Computed values

formula & symmetry & system & theory & remark & directionally averaged tensile surface stress [N/m] \\
\hline
Sc$_{2}$ZrO(1 1 0) surface & #65 & terminated by a half-occupied layer of Zr, with Sc beneath & r2SCAN & - & 1.0 \\
cubic Laves phase LaIr$_{2}$(1 0 0) surface & - & terminated by a half-occupied layer of Ir, with La beneath & r2SCAN & - & 2.4 \\
Sc$_{4}$PdPt$_{2}$(01-12) surface & #166 & terminated by a half-occupied layer of Pd, with 2 Sc beneath & r2SCAN & - & 2.1 \\
ZnPt$_{2}$AuO$_{6}$(0 2 1) surface & #65 & terminated by 2 O, with O beneath & r2SCAN & - & 2.4 \\
Yb$_{2}$Cr$_{2}$C$_{3}$(1 0 0) surface & #12 & C-terminated, with Cr beneath & r2SCAN & - & -0.9 \\
LaCr2Al20 & Fd-3m & (110) surface, ending in half a plane of CrAl over 2 Al & r2SCAN & - & 1.7 \\
SmH$_{3}$(10-10) surface & #165 & H-terminated, with SmH$_{2}$ beneath & r2SCAN & 4f levels left out & 0.4 \\
half-Heusler ScNiSb & F-43m & (110) surface, ending in ScNiSb over ScNiSb & r2SCAN & - & 1.0 \\
C$_{6}$H$_{12}$N$_{2}$NiO$_{6}$(1 0 0) surface & #4 & terminated by H (out of CH$_{2}$), with a half-occupied layer of H, OH (out of COH), C (out of COH), a half-occupied layer of H, CH (out of CH$_{2}$), C, H and N beneath & r2SCAN+U+rVV10 & - & 0.1 \\
HfWSi(0 0 1) surface & #62 & Hf-terminated, with Si beneath & r2SCAN & - & 2.7 \\
LaPd$_{5}$Si$_{2}$(0 1 1) surface & #71 & terminated by a half-occupied layer of La, with Pd beneath & r2SCAN & - & 1.1 \\
Ru$_{2}$HfSi(1 1 0) surface & #225 & Ru$_{2}$HfSi-terminated, with Ru$_{2}$HfSi beneath & r2SCAN & - & 4.6 \\
Bi$_{6}$VO$_{12}$(01-12) surface & #148 & O-terminated, with Bi and O beneath & r2SCAN & - & -0.7 \\
CaIr$_{2}$Ge$_{2}$(1 0 1) surface & #139 & terminated by a half-occupied layer of Ca, with Ir beneath & r2SCAN & - & 0.1 \\
LaPtSn3 & Cmmm & (010) surface, ending in 2 Sn over Pt & r2SCAN & - & 2.7 \\
Eu$_{2}$PdH$_{4}$(0 0 1) surface & #62 & EuPdH-terminated, with H beneath & r2SCAN & - & 0.8 \\
PaP$_{2}$(1 0 1) surface & #129 & P-terminated, with P and Pa beneath & r2SCAN & - & 1.0 \\
KOH & P21/c & (100) surface, ending in H over O & r2SCAN & - & 0.2 \\
Tl2CdSnTe4 & I-42m & (110) surface, ending in half a plane of Tl over Te & r2SCAN+rVV10 & - & 0.1 \\
T′-type La$_{3}$Ni$_{2}$O$_{6}$(1 0 1) surface & - & NiO-terminated, with O beneath & r2SCAN & - & 1.6 \\
NbCoB$_{2}$(1 0 1) surface & #62 & terminated by 2 Co, with 2 B beneath & r2SCAN & - & 2.8 \\
L12 TiCo3 & Pm-3m & (110) surface, ending in half a plane of Co over TiCo & r2SCAN & - & 1.1 \\
Cu(BF4)2 (0 1 0) & C2/m, No. 12 & outermost layer 2 F, subsurface CuB2F4 & r2SCAN+rVV10 & - & 0.1 \\
TaW(1 1 0) surface & #227 & TaW-terminated, with TaW beneath & r2SCAN & - & 4.4 \\